Simulation summary

r²SCAN predicts that orthorhombic Rh2Sc7Te2 (Imm2, No. 44) has a Te 5p electron count per atom (filled states) of 4.6 and a Te 5p-band center vs. EF (occupied states) of -4.24 eV.

r²SCAN predicts that LaRuRh2B (P4/mmm) (remark: metallic, and in good metals electrons carry most of the heat) has a κel at 300 K from the Wiedemann–Franz relation of 35 W/m-K, a K/μ of 2.25, a longitudinal speed of sound of 5.40 km/s, a vt of 2.85 km/s, an average sound velocity of 3.19 km/s, a θ_Debye of 381 K and a minimal lattice thermal conductivity (k_min) of 1.0 W/m-K.

HSE gives MgScAuCu (F-43m) a softest optical mode frequency at q = 0 (negative if unstable) of 76.83 cm⁻¹.

mBEEF predicts that substitutional Cu on the Ni site (9-fold site) in trigonal NiScMg (P31m, No. 157) (1 of 9 replaced) (remark: doubtful: it includes the strain energy of another functional's geometry) has an energy of substitution of 0.26 eV.

r2SCAN+rVV10 with HSE06 band edges predicts that an Al2O3(100) (C2/m)/InSe(0001) (R3m) heterostructure has a valence band lineup (Al2O3 measured from InSe) of -2.22 eV and a conduction band lineup (Al2O3 measured from InSe) of 3.30 eV.

r²SCAN predicts that orthorhombic Fe11MoSm (Imm2, No. 44) has an E_f of 0.07 eV per atom.

r²SCAN gives orthorhombic GaCuRhCa2(010) surface (Imm2, No. 44) (Ca termination above RhCuGa) an E_surf of 0.72 J/m2.

HSE predicts that GaAlBAs3 (Cm) has an E_f of -0.28 eV per atom.

r²SCAN gives orthorhombic Sn3Pd2La3 (Cmcm, No. 63) a spectral reflectance R(λ) at 450 nm of 44 %, a spectral reflectance R(λ) at 550 nm of 47 %, a spectral reflectance R(λ) at 633 nm of 49 % and a spectral reflectance R(λ) at 650 nm of 49 %.

r2SCAN with HSE06 band edges gives a vacancy on the Zr sublattice in rhombohedral ZrMgN2 (R-3m, No. 166) (in the growth regime where the defect forms most readily) a formation energy with the Fermi level at midgap of 6.43 eV.

r²SCAN gives orthorhombic GaTiGe (Cmcm, No. 63) (remark: −0.20 eV on another face) a ΔE_H* (r2SCAN) of 0.34 eV.

r2SCAN+rVV10 with HSE06 band edges gives a CaCN2(01-12) (R-3m)/SiC2N4(110) (Pn-3m) heterostructure a valence band lineup (CaCN2 measured from SiC2N4) of 0.99 eV and a conduction band lineup (CaCN2 measured from SiC2N4) of 0.28 eV.

HSE gives trigonal K2CsAt3 (P-3m1, No. 164) a calculated electronic band gap of 3.95 eV.

r²SCAN predicts that tetragonal Ga8IrY2 (P4/mmm, No. 123) has a maximum ρλ over the transport axes of 27.5 ×10⁻¹⁶ Ω m².

r2SCAN+rVV10 predicts that orthorhombic CrBa2Te3 (Pnma, No. 62) has a mean atomic volume of 36.0 Å^3/atom.

r²SCAN gives tetragonal Ga3ZnY4 (P4/mmm, No. 123) a maximum ρλ over the transport axes of 23.9 ×10⁻¹⁶ Ω m².